Calculated properties

C10H9Mo2N3O8 (P-1)
functional: r2SCAN+rVV10
number of 2p electrons per nitrogen atom in filled states: 3.3
band center ε_2p − E_VBM of occupied N states: -5.12 eV
number of 1s electrons per hydrogen atom in filled states: 0.7
band center ε_1s − E_VBM of occupied H states: -5.93 eV

C20H13F3N2O2 (P-1)
functional: r2SCAN+rVV10
number of 2p electrons per nitrogen atom in filled states: 2.7
band center ε_2p − E_VBM of occupied N states: -4.96 eV
number of 2p electrons per fluorine atom in filled states: 5.1
band center ε_2p − E_VBM of occupied F states: -6.36 eV

lead palladium neptunium selenide (PbPdNpSe3) (P21/m)
functional: r2SCAN+rVV10
number of 5f electrons per neptunium atom in filled states: 4.1
occupied Np 5f band centre relative to EF: -0.83 eV
number of 4p electrons per selenium atom in filled states: 4.4
occupied Se 4p band centre relative to EF: -2.92 eV

lanthanum aluminum selenide (La6AlSe5) (C2/m)
functional: r2SCAN+rVV10
number of 5d electrons per lanthanum atom in filled states: 2.1
occupied La 5d band centre relative to EF: -2.83 eV
number of 4f electrons per lanthanum atom in filled states: 0.2
occupied La 4f band centre relative to EF: -2.19 eV
number of 3p electrons per aluminum atom in filled states: 2.2
occupied Al 3p band centre relative to EF: -0.84 eV

C6H11Cd2Cl5N2O3 (P-1)
functional: r2SCAN+rVV10
number of 2p electrons per nitrogen atom in filled states: 3.0
band center ε_2p − E_VBM of occupied N states: -5.78 eV
number of 1s electrons per hydrogen atom in filled states: 0.6
band center ε_1s − E_VBM of occupied H states: -5.83 eV
number of 4d electrons per cadmium atom in filled states: 10
band center ε_4d − E_VBM of occupied Cd states: -6.32 eV

copper zinc sulfide (Cu4ZnS4) (I-42m)
functional: r2SCAN meta-GGA
number of 3d electrons per copper atom in filled states: 9.6
occupied Cu 3d band centre relative to EF: -2.36 eV
number of 3d electrons per zinc atom in filled states: 10
occupied Zn 3d band centre relative to EF: -7.67 eV
number of 3p electrons per sulfur atom in filled states: 5.0
occupied S 3p band centre relative to EF: -3.74 eV

LaRuSn intermetallic (C2/m)
functional: r2SCAN meta-GGA
number of 5d electrons per lanthanum atom in filled states: 2.1
occupied La 5d band centre relative to EF: -2.30 eV
number of 4f electrons per lanthanum atom in filled states: 0.3
occupied La 4f band centre relative to EF: -1.44 eV
number of 4d electrons per ruthenium atom in filled states: 7.4
occupied Ru 4d band centre relative to EF: -2.00 eV

cesium lanthanum neodymium selenide (Cs2LaNdSe4) (P2/m)
functional: r2SCAN+rVV10
number of 4p electrons per selenium atom in filled states: 4.9
band center ε_4p − E_VBM of occupied Se states: -1.13 eV

Sr2ScTaO6 (P21/c)
functional: r2SCAN meta-GGA
number of 3d electrons per scandium atom in filled states: 1.2
band center ε_3d − E_VBM of occupied Sc states: -2.39 eV
number of 5d electrons per tantalum atom in filled states: 2.4
band center ε_5d − E_VBM of occupied Ta states: -3.32 eV
number of 2p electrons per oxygen atom in filled states: 5.1
band center ε_2p − E_VBM of occupied O states: -1.78 eV

CaCuSi (P63/mmc)
functional: r2SCAN meta-GGA
number of 3d electrons per copper atom in filled states: 9.7
occupied Cu 3d band centre relative to EF: -3.21 eV
number of 3p electrons per silicon atom in filled states: 3.8
occupied Si 3p band centre relative to EF: -1.96 eV

La3PrZr4O14 (R-3m)
functional: r2SCAN meta-GGA
number of 4d electrons per zirconium atom in filled states: 1.7
band center ε_4d − E_VBM of occupied Zr states: -2.66 eV
number of 2p electrons per oxygen atom in filled states: 4.9
band center ε_2p − E_VBM of occupied O states: -1.65 eV

lanthanum actinium thorium arsenide (LaAcTh2As4) (P2/m)
functional: r2SCAN+rVV10
number of 5d electrons per lanthanum atom in filled states: 2.0
number of 4f electrons per lanthanum atom in filled states: 0.2
occupied La 4f band centre relative to EF: -2.03 eV
number of 6d electrons per actinium atom in filled states: 2.1
number of 5f electrons per actinium atom in filled states: 0.4
occupied Ac 5f band centre relative to EF: -3.64 eV